Compound; Symmetry; Functional; Orbital-resolved DOS at E_F for Ag 4d (eV⁻¹ per Ag atom); Orbital-resolved DOS at E_F for Zn 3d (eV⁻¹ per Zn atom); Orbital-resolved DOS at E_F for Sn 5s (eV⁻¹ per Sn atom); Orbital-resolved DOS at E_F for Sn 5p (eV⁻¹ per Sn atom)
AgZnSn; C2/m, No. 12; r2SCAN; 0.040; 0.008; 0.087; 0.41